DFT results

tetragonal S$_{2}$Si [#122], (1 1 0) facet; r2SCAN+rVV10; surface ionization potential 7.00 eV
triclinic B$_{2}$ClLaO$_{4}$ [#2]; r2SCAN meta-GGA; compression modulus 79 GPa
orthorhombic Cs$_{2}$LiO$_{4}$P [#36], holes; r2SCAN with spin–orbit coupling (remark: The holes are so heavy that they may hop rather than move in bands, which the calculation assumes); absolute Seebeck coefficient S(T = 600 K) at doping level N = 1e+18 cm⁻³ 818 uV/K; absolute Seebeck coefficient S(T = 600 K) at doping level N = 1e+19 cm⁻³ 620 uV/K; absolute Seebeck coefficient S(T = 600 K) at doping level N = 1e+20 cm⁻³ 422 uV/K; absolute Seebeck coefficient S(T = 600 K) at doping level N = 1e+21 cm⁻³ 224 uV/K
trigonal ordered Rb$_{1.5}$K$_{1.5}$Bi [#156]; r2SCAN+rVV10 shifted to the HSE06 gap; ordinary refractive index at 589 nm 2.34; refractive index along the c axis at 589 nm 2.53